HSE06 + spin-orbit coupling predicts that hole transport in La6ZnGe2S14 (P3) has a 300 K Seebeck coefficient when doped to 1e+18 carriers per cubic centimeter of 489 uV/K, a 300 K Seebeck coefficient when doped to 1e+19 carriers per cubic centimeter of 295 uV/K, a 300 K Seebeck coefficient when doped to 1e+20 carriers per cubic centimeter of 135 uV/K and a 300 K Seebeck coefficient when doped to 1e+21 carriers per cubic centimeter of 60 uV/K.

HSE06 + spin-orbit coupling gives hole transport in stannite CuZn2InS4 (I-42m) a 300 K Seebeck coefficient when doped to 1e+18 carriers per cubic centimeter of 574 uV/K, a 300 K Seebeck coefficient when doped to 1e+19 carriers per cubic centimeter of 378 uV/K, a 300 K Seebeck coefficient when doped to 1e+20 carriers per cubic centimeter of 197 uV/K and a 300 K Seebeck coefficient when doped to 1e+21 carriers per cubic centimeter of 77 uV/K.

r2SCAN + spin-orbit coupling predicts that electrons in AgZnAsO4 (I-4) has a 300 K Seebeck coefficient when doped to 1e+18 carriers per cubic centimeter of -361 uV/K, a 300 K Seebeck coefficient when doped to 1e+19 carriers per cubic centimeter of -175 uV/K and a 300 K Seebeck coefficient when doped to 1e+20 carriers per cubic centimeter of -51 uV/K.

HSE06 + spin-orbit coupling predicts that hole transport in Ca2Hf7O16 (R-3) has a 300 K Seebeck coefficient when doped to 1e+18 carriers per cubic centimeter of 668 uV/K, a 300 K Seebeck coefficient when doped to 1e+19 carriers per cubic centimeter of 470 uV/K, a 300 K Seebeck coefficient when doped to 1e+20 carriers per cubic centimeter of 273 uV/K and a 300 K Seebeck coefficient when doped to 1e+21 carriers per cubic centimeter of 86 uV/K.